{"formula": "ZnCN2", "sg": "R-3m", "xc": "HSE06", "cell volume (hexagonal axes) [Å³]": 129.1, "number of formula units Z": 3}
{"formula": "rhombohedral MoTaS4", "sg": "R3m", "xc": "optB88-vdW", "cell volume (hexagonal axes) [Å³]": 338.3, "number of formula units Z": 3, "volume per atom [Å³]": 18.79}
{"formula": "cubic sodium selenoantimonate", "xc": "revPBE", "cell volume (Z = 2) [Å³]": 466.0}
{"formula": "tetragonal NbTa4Se4", "sg": "I4/m", "xc": "r2SCAN", "cell volume [Å³]": 334.4, "number of formula units Z": 2}
{"formula": "BiAsO4", "sg": "I41/a", "xc": "HSE06", "cell volume (Z = 4) [Å³]": 303.1}
{"formula": "tetragonal Cd3SeTe2", "sg": "I-4m2", "xc": "SevenNet-0 (machine-learned potential)", "cell volume (Z = 2) [Å³]": 410.5, "volume per atom [Å³]": 34.21}
{"formula": "orthorhombic NbTaCuSb3", "sg": "I2_12_12_1", "xc": "r2SCAN", "cell volume [Å³]": 474.5, "number of formula units Z": 4}
{"formula": "orthorhombic HgCu2SiSe2Te2", "sg": "Fmm2", "xc": "PBEsol", "cell volume [Å³]": 788.8, "number of atoms in the cell": 32, "volume per atom [Å³]": 24.65}
{"formula": "trigonal Sn3SSeTe", "sg": "P3m1", "xc": "SevenNet-l3i5 (machine-learned potential)", "cell volume [Å³]": 171.7, "number of formula units Z": 1, "volume per atom [Å³]": 28.62}
{"formula": "K3WP3", "sg": "C2/m", "xc": "PBE", "cell volume (Z = 4) [Å³]": 888.2}
{"formula": "trigonal GeSi4C", "sg": "P3m1", "xc": "PET-OMAD-S (machine-learned potential)", "cell volume [Å³]": 101.7, "number of atoms in the cell": 6, "volume per atom [Å³]": 16.95}
{"formula": "monoclinic Sc4As2SbSe", "sg": "P2/m", "xc": "PBEsol", "cell volume (8 atoms) [Å³]": 168.0}
{"formula": "orthorhombic HfSc2C2", "sg": "Immm", "xc": "r²SCAN+SOC", "cell volume [Å³]": 153.2, "number of formula units Z": 2}
{"formula": "monoclinic YScO3", "sg": "P2_1/m", "xc": "PBEsol", "cell volume (Z = 2) [Å³]": 137.9}
{"formula": "GaNbO4", "sg": "Pnc2", "xc": "r2SCAN", "cell volume (Z = 2) [Å³]": 128.1}
{"formula": "monoclinic VNaK2O4", "sg": "P2_1/m", "xc": "r2SCAN", "cell volume [Å³]": 258.1, "number of atoms in the cell": 16}
{"formula": "BePbSb2", "sg": "I-42d", "xc": "r2SCAN", "cell volume (16 atoms) [Å³]": 470.6}
{"formula": "Sr2CuMnO3Se", "sg": "P4/nmm", "xc": "r2SCAN", "cell volume (Z = 2) [Å³]": 246.7, "volume per atom [Å³]": 15.42}
{"formula": "trigonal Cu2Co", "sg": "P-3m1", "xc": "r2SCAN", "cell volume (3 atoms) [Å³]": 33.91}
{"formula": "monoclinic Al4TaTi3", "sg": "C2/m", "xc": "LDA", "cell volume (Z = 2) [Å³]": 247.2}
{"formula": "rhombohedral perovskite AlBiO3", "xc": "PBEsol", "cell volume (hexagonal axes, 30 atoms) [Å³]": 328.7}
{"formula": "rhombohedral TiAlN", "sg": "R3m", "xc": "r2SCAN", "cell volume (hexagonal axes) [Å³]": 448.2, "number of atoms in the cell": 36, "volume per atom [Å³]": 12.45}
{"formula": "AlSiTe", "sg": "R-3m", "xc": "rVV10", "cell volume (hexagonal axes) [Å³]": 500.7, "number of atoms in the cell": 18, "volume per atom [Å³]": 27.82}
{"formula": "rhombohedral CuLaGe2", "sg": "R-3m", "xc": "HSE06", "cell volume (hexagonal axes, 12 atoms) [Å³]": 243.9}
{"formula": "Zr2InAl", "sg": "I-4m2", "xc": "r2SCAN", "cell volume (8 atoms) [Å³]": 168.8, "volume per atom [Å³]": 21.10}
{"formula": "monoclinic GaMnLa2O6", "sg": "P2_1/c", "xc": "r²SCAN+U", "cell volume [Å³]": 241.2, "number of formula units Z": 2}
{"formula": "Ti2NbZn3", "sg": "P4/mmm", "xc": "PET-MAD-S 1.6 (machine-learned potential)", "cell volume [Å³]": 92.36, "number of formula units Z": 1}
{"formula": "tetragonal yttrium niobate", "xc": "PBEsol", "cell volume [Å³]": 290.7, "number of formula units Z": 4}
{"formula": "monoclinic Mo3TiAs4", "sg": "Pm", "xc": "r²SCAN+rVV10", "cell volume (8 atoms) [Å³]": 130.6, "volume per atom [Å³]": 16.33}
{"formula": "LiCa3SbO6", "sg": "R-3c", "xc": "r2SCAN", "cell volume (hexagonal axes, 66 atoms) [Å³]": 826.3}
{"formula": "tetragonal Fe2OSe", "sg": "P4/mmm", "xc": "rVV10", "remark": "not the ground state", "cell volume [Å³]": 56.20, "number of atoms in the cell": 4, "volume per atom [Å³]": 14.05}
{"formula": "monoclinic AlIn3P4", "sg": "Cm", "xc": "PBE", "cell volume (16 atoms) [Å³]": 397.6, "volume per atom [Å³]": 24.85}